DFT results

[r2SCAN+rVV10] AuIn4S3 [Pmmn], (010) surface, ending in half a plane of In over S: WF = 4.91 eV
[DFT-r2SCAN] SrPd2Sb2 [P4/nmm], (101) surface, ending in Sr over Sr: WF = 2.27 eV
[DFT-r2SCAN] Cu3Ni [#47], (010) surface plane, terminated by 2 Cu over NiCu: WF = 4.61 eV
[DFT-r2SCAN] NiSc2 [#227], (110) surface plane, terminated by half a plane of Ni over Sc3Ni2: WF = 3.36 eV
[DFT-r2SCAN] Cr3GaN [P-4m2], (111) surface: WF = 4.87 eV
[rSCAN] Te [P3121], (0001) surface, 7.9 Å film (remark: doubtful): WF = 4.82 eV [lab value: Te (P3121): work function = 4.73 eV (thermal work function)]
[DFT-r2SCAN] ThIr3B [Pm-3m], (110) surface: WF = 4.21 eV
[DFT-r2SCAN] Co3Al2Sn2 [Immm], (100) surface: WF = 4.64 eV
[DFT-r2SCAN] Y5Rh4Ir [P4/mmm], (001) surface, ending in Y over Ir: WF = 3.55 eV
[DFT-r2SCAN] Ge3La2Zn6 [#189], (10-10) surface plane, terminated by Ge over La: WF = 3.23 eV
[DFT-r2SCAN] Cu2NiSn4 [#12], (010) surface plane, 6.2 Å thick: WF = 4.47 eV
[rVV10] PtSe8SnV2 [#12], 2D form, 1L: WF = 5.52 eV
[DFT-r2SCAN] Al2LiMg [#139], (112) surface plane: WF = 3.96 eV
[DFT-r2SCAN] SSc6Se2 [#14], (010) surface plane, terminated by Sc over Sc and Se: WF = 3.21 eV
[DFT-r2SCAN] Co2Gd3Ge4 [#12], (20-3) surface plane: WF = 3.49 eV
[r2SCAN+rVV10] FeSb2Tm6 [#189], (0001) surface plane, terminated by Tm3Fe over Tm3Sb2: WF = 3.14 eV
[DFT-r2SCAN] CuPr2Rh2 [#15], (11-1) surface plane: WF = 3.04 eV
[DFT-r2SCAN] NbRhSi [Pnma], (210) surface, ending in Si over Nb: WF = 4.63 eV
[r2SCAN+rVV10] Hg3S2Se [#9], (001) surface plane, terminated by SeS2 over 3 Hg: WF = 6.67 eV
[DFT-r2SCAN] AlPdTi [#194], (0001) surface plane, terminated by PdAl over Ti: WF = 4.61 eV
[DFT-r2SCAN] Ti4TaMo [C2/m], (110) surface: WF = 3.45 eV
[DFT-r2SCAN] Co5GaY5 [#63], (010) surface plane, terminated by 3 Y over 2 Co: WF = 2.65 eV
[DFT-r2SCAN] Hf4MgN5 [#87], (001) surface plane: WF = 1.84 eV
[DFT-PBEsol] Ti3Te4 [C2/m], (110) surface, 7.1 Å film: WF = 4.44 eV